DFT-PBEsol predicts that cubic SnRhV (F-43m) (same cell size and shape as TaRhSn) has a lowest zone-centre optic mode frequency (negative when imaginary) of 169.0 cm-1.

HSE06 + spin-orbit coupling predicts that electron transport in cubic PbCa₃ (Pm-3m) has a maximum power factor divided by relaxation time at 300 K of 3.7 ×10¹⁰ W/(m K² s), a maximum power factor divided by relaxation time at 600 K of 13 ×10¹⁰ W/(m K² s) and a maximum power factor divided by relaxation time at 900 K of 26 ×10¹⁰ W/(m K² s).

DFT (r2SCAN) predicts that rhombohedral Zr₆NS (R32) has a ρλ figure of merit along the worst transport axis of 42.0 ×10⁻¹⁶ Ω m².

r2SCAN+rVV10 predicts that ScPuBr4 (P-1) has a single-layer ionization energy (IE) of 3.91 eV, an electron affinity of the monolayer of 3.72 eV, a monolayer thickness excluding van der Waals radii of 3.84 angstrom, a bulk interlayer spacing of 6.59 angstrom and a shortest interlayer contact of 3.66 angstrom.

DFT-PBEsol predicts that orthorhombic ordered Sn₀.₆Si₀.₄ (Imm2) (uniaxial [010] strain of +0.5%) (remark: without LO-TO splitting) has a highest-frequency Γ mode without LO–TO splitting of 376 cm-1.

DFT (r2SCAN) gives monoclinic Co₃Sr₄O₁₀ (P2₁/c) (remark: the magnetic order is undecided) a maximum atomic magnetic moment μ_max of 0.79 Bohr magnetons, a spontaneous magnetization of 0.17 T and a FM stabilisation energy against the most favourable competing order of -1 meV per magnetic atom.

hybrid DFT (HSE06) predicts that rhombohedral GaZn₃Y₃La (R3m) (R3m-ordered, unlike-pair fraction 50%) has a calculated Eg of 0.00 eV.

hybrid DFT (HSE06) gives monoclinic CaSeO₃ (P2₁/c) (+1.5% biaxial strain parallel to (010), zero out-of-plane strain) a calculated min. direct gap of 6.000 eV.

DFT (r2SCAN) gives La3Mg2Ga9 (Immm) an elastic constant C44 of 54.0 GPa, an elastic constant C55 of 52.4 GPa and an elastic constant C66 of 51.9 GPa.

r2SCAN+U shifted to the HSE06 gap gives cubic MnCoAc₂O₆ (Fm-3m) a direct absorption coefficient at 589 nm of 0.00 per μm and an ideal solar cell efficiency for a 0.5 μm thick absorber with direct absorption only of 3.1 %.

r2SCAN+rVV10 gives NaAgCeCl6 (P-31c) an electric field gradient Vzz at Na of 0.00 ×10²¹ V/m², an electric field gradient Vzz at Ag of 0.81 ×10²¹ V/m², an EFG asymmetry parameter η at the Ag site of 0.00, an electric field gradient Vzz at Ce of -2.27 ×10²¹ V/m², an EFG asymmetry parameter η at the Ce site of 0.00 and an electric field gradient Vzz at Cl of -4.99 ×10²¹ V/m².

SevenNet-0 (machine-learned potential) gives tetragonal PdPt₄FeSb (P4/mmm) a volume per atom of 17.2 Å3/atom.

phonons alone in r2SCAN, at 300 K gives monoclinic Pd₂Na₂Sb (C2/c) a mean free path of conduction electrons at 300 K with the r2SCAN meta-GGA of 14.4 nm.

DFT (r2SCAN) gives La on Hf's site next to interstitial H in monoclinic HfO2 (P21/c) a (0/+1) defect level above the top of the valence band of -0.07 eV and a (−2/0) defect level above the top of the valence band of 3.35 eV.

r2SCAN+rVV10 gives tetragonal Th₅NiSe₄ (I4/m) a Drude plasma frequency of 2.56 eV, a Fermi velocity vF (rms) of 3.28 ×10⁵ m/s, a product of resistivity and mean free path of 27.4 ×10⁻¹⁶ Ω m², a smallest principal plasma frequency of 2.16 eV, a Drude plasma energy (maximum over directions) of 3.22 eV and a resistivity × MFP along the best axis of 19.4 ×10⁻¹⁶ Ω m².

DFT (LDA) predicts that defect chalcopyrite In₂HgTe₄ has a calculated lowest direct bandgap of 0.44 eV. Experiment gives it a band gap of 0.86 eV (defect chalcopyrite, 298 K, structure assignment uncertain).

r2SCAN+rVV10 and r2SCAN gives Bi4GeTe6S (P-3m1) an electron polaron coupling constant α of 0.580, an e⁻ polaron binding energy of 8.9 meV, a Fröhlich polaron coupling constant for holes of 0.477, a hole polaron binding energy of 7.4 meV, a polaron-renormalised hole mass of 0.22 m₀ and an average longitudinal optical (LO) phonon energy of 16 meV.

DFT (r2SCAN) gives the (10-11) surface of NiCu (R-3m) (ending in Cu over Ni) a surface energy σ of 2.01 J/m2.

hybrid DFT (HSE06) predicts that orthorhombic Sc₂Se₃ (001) (Fddd) (film thickness 22.8 Å) has a surface ionization energy of 5.70 eV.

DFT (r2SCAN) gives KMnO4 (Pnma) an electric field gradient Vzz at K of 1.29 ×10²¹ V/m², an EFG asymmetry parameter η at the K site of 0.57, an abs(CQ) for K of 1.88 MHz, a frequency of the uppermost K NQR line of 0.989 MHz, an electric field gradient Vzz at Mn of -0.34 ×10²¹ V/m² and an EFG asymmetry parameter η at the Mn site of 0.01.

hybrid DFT (HSE06) predicts that Ba2Pd4SbAs3 (P-4m2) has a calculated Eg of 0.00 eV.

hybrid DFT (HSE06) gives rhombohedral RhPdCo₂O₆ (R3) a magnitude of the largest Co magnetic moment within atomic spheres of 2.57 Bohr magnetons.

hybrid DFT (HSE06) gives interstitial O in Dy(IO3)3 (P21/c) (remark: 4f levels left out) a (−2/0) defect level above the top of the valence band of 2.69 eV and a (−2/0) defect level below the bottom of the conduction band of 2.21 eV.

DFT (r2SCAN) gives La3FeWO6S3 (P63/m) a dNN(W–O) of 1.93 angstrom, a dNN(Fe–S) of 2.42 angstrom and a dNN(La–O) of 2.44 angstrom.